Calculated properties

We ran PBEsol on YHf₃N₄ (space group Cmmm) and found that its formation enthalpy is -1.89 eV/atom. We ran r2SCAN+rVV10 on LiGaO2 (space group Pnma) and found that its formation enthalpy is -2.19 eV/atom. When Mg3Cd2ZnSe6 (space group P3m1) is calculated with LDA, the formation enthalpy is -0.90 eV/atom. When Cs2SeCl4Br2 (space group I4/mmm) is calculated with PBEsol, the formation enthalpy is -1.22 eV/atom. When AcBiO₄ (space group I4₁/a) is calculated with r2SCAN, the formation enthalpy is -2.14 eV/atom. We ran r2SCAN on LaNi₂SnP (space group P4/nmm) and found that its formation enthalpy is -0.78 eV/atom. When SrPd4As6 (space group C2/c) is calculated with r2SCAN, the formation enthalpy is -0.58 eV/atom. When ScCo₃C (space group Pm3̄m) is calculated with r2SCAN, the formation enthalpy is -0.17 eV/atom.